{"compound": "Ca6Ir2Ag", "space_group": "Immm", "system": "iridium-193 Mössbauer spectra", "method": "r2SCAN meta-GGA", "mean isomer shift against Ir metal [mm/s]": 2.02}